DFT results

Calculations on Ba<sub>3</sub>InO (#221) with r²SCAN+rVV10 yield an O 2p orbital occupancy per atom of 5.3 and a centroid of the occupied O 2p PDOS (E<sub>F</sub> = 0) of -3.61 eV.

Calculations on KRu(PO<sub>4</sub>)<sub>2</sub> (#2) with DFT-r2SCAN yield an O 2p orbital occupancy per atom of 4.9 and a VBM-referenced center of mass of the occupied O 2p partial DOS of -3.19 eV.